crystal  space group  theory  result
calcium metaborate  No. 14  DFT (r2SCAN)  unit cell volume (56 atoms) 502.3 Å³
intermetallic LiScRh$_{2}$  No. 225  DFT (r2SCAN)  unit cell volume 230.6 Å³; number of formula units Z 4; volume per atom 14.41 Å³
strontium manganese titanium oxide Sr$_{2}$MnTiO$_{6}$  No. 225  DFT (r2SCAN)  unit cell volume (40 atoms) 455.2 Å³
Sr2PdPtH8  C2/m  DFT-PBEsol  unit cell volume 283.9 Å³; number of formula units Z 2; volume per atom 11.83 Å³
potassium hexafluoroplatinate(V)  No. 148  DFT-PBE  unit cell volume (hexagonal axes) 395.3 Å³; number of formula units Z 3
strontium zirconium tin oxide Sr$_{2}$ZrSnO$_{6}$  No. 25  DFT-PBEsol  unit cell volume 137.9 Å³; number of atoms in the cell 10
Co$_{4}$SiGe  No. 74  DFT (r2SCAN)  unit cell volume 280.7 Å³; number of formula units Z 4
iron oxyfluoride  No. 40  r2SCAN+U  unit cell volume 265.7 Å³; number of formula units Z 8
K2Zn(CN)4  Fd-3m  vdW-DF3-opt2  unit cell volume (Z = 8) 1924 Å³
Ba2Ag2Se3  C2/m  DFT (r2SCAN)  unit cell volume 802.4 Å³; number of formula units Z 4
CdZnO2  R3m  DFT-PBE  unit cell volume (hexagonal axes) 175.3 Å³; number of formula units Z 3; volume per atom 14.61 Å³
Tb4GaSbS9  Aea2  rev-vdW-DF2  unit cell volume (120 atoms) 2612 Å³